Ga4P3N in P-43m; GGA-PBEsol; coefficient of linear expansion at 300 K averaged over the three principal axes: 5.141 ppm/°C; Grüneisen constant γ at 300 K: 0.763; constant-pressure heat capacity at 300 K: 170.80 J/(mol K); S_298.15: 198.00 J/(mol K)
NaCl-type CsI; GGA-PBEsol; coefficient of linear expansion at 300 K averaged over the three principal axes: 40.57 ppm/°C; Grüneisen constant γ at 300 K: 1.658; constant-pressure heat capacity at 300 K: 52.64 J/(mol K); S_298.15: 126.20 J/(mol K) [measured: CsI (CsCl structure, Pm-3m): Grüneisen parameter = 2 (298 K, thermal expansion data); CsI (Pm-3m): linear thermal expansion coefficient = 49 10⁻⁶/K (single crystal, undoped), heat capacity = 51.9 J/(mol K) (298 K), standard entropy = 123 J/(mol K) (298 K)]
body-centered cubic K, at 6 GPa; PET-OMAD-S (machine-learned potential); coefficient of linear expansion at 300 K averaged over the three principal axes: 25.28 ppm/°C; Grüneisen constant γ at 300 K: 1.474; constant-pressure heat capacity at 300 K: 25.30 J/(mol K); S_298.15: 48.22 J/(mol K) [measured: K (Im-3m) at ambient pressure: linear thermal expansion coefficient = 84 10⁻⁶/K (mean, mostly over 0-100 C), Grüneisen parameter = 1.34 (298 K, from thermal expansion data), heat capacity = 29.2 J/(mol K) (298 K), standard entropy = 15.2 cal/(mol K) (298 K, heat capacity integration)]
CaPbSe2 in P4/mmm; PET-OMAD-S (machine-learned potential); coefficient of linear expansion at 300 K averaged over the three principal axes: 18.77 ppm/°C; Grüneisen constant γ at 300 K: 1.822; constant-pressure heat capacity at 300 K: 100.20 J/(mol K); S_298.15: 175.28 J/(mol K)
L12 CuPd3; PET-OMAD-S (machine-learned potential); coefficient of linear expansion at 300 K averaged over the three principal axes: 12.39 ppm/°C; Grüneisen constant γ at 300 K: 2.343; constant-pressure heat capacity at 300 K: 97.44 J/(mol K); S_298.15: 137.92 J/(mol K)
rock-salt LiCl in Fm-3m, at 2.5 GPa; GGA-PBE; coefficient of linear expansion at 300 K averaged over the three principal axes: 33.98 ppm/°C; Grüneisen constant γ at 300 K: 1.813; constant-pressure heat capacity at 300 K: 48.12 J/(mol K); S_298.15: 55.70 J/(mol K) [measured: LiCl (Fm-3m) at ambient pressure: Grüneisen parameter = 1.52 (298 K, thermal expansion), heat capacity = 47.99 J/(mol K) (298 K), standard entropy = 58 J/(mol K) (298 K); LiCl (rocksalt, Fm-3m) at ambient pressure: linear thermal expansion coefficient = 44 10⁻⁶/K (293 K)]
B2 RuHf in Pm-3m; GGA-PBEsol; coefficient of linear expansion at 300 K averaged over the three principal axes: 6.211 ppm/°C; Grüneisen constant γ at 300 K: 1.665; constant-pressure heat capacity at 300 K: 48.22 J/(mol K); S_298.15: 67.64 J/(mol K)
ordered CaTe0.25Se0.75 in Pm-3m; PET-OMAD-S (machine-learned potential); coefficient of linear expansion at 300 K averaged over the three principal axes: 18.44 ppm/°C; Grüneisen constant γ at 300 K: 1.726; constant-pressure heat capacity at 300 K: 49.20 J/(mol K); S_298.15: 74.36 J/(mol K)